r²SCAN gives Pd8AuTe2 [C2/m] a reflectance at 450 nm of 58 %, a reflectance at 550 nm of 59 %, a reflectance at 633 nm of 62 % and a reflectance at 650 nm of 62 %.

r²SCAN gives Bi2ZnF11 [Ibam] a reflectance at 450 nm of 9 %, a reflectance at 550 nm of 7 %, a reflectance at 633 nm of 4 % and a reflectance at 650 nm of 4 %.

r²SCAN gives Y3Mn2N6 [I4/mmm] a reflectance at 450 nm of 39 %, a reflectance at 550 nm of 36 %, a reflectance at 633 nm of 29 % and a reflectance at 650 nm of 29 %.

r²SCAN predicts that VMo2Rh3 [Cmmm] has a reflectance at 450 nm of 67 %, a reflectance at 550 nm of 66 %, a reflectance at 633 nm of 68 % and a reflectance at 650 nm of 68 %.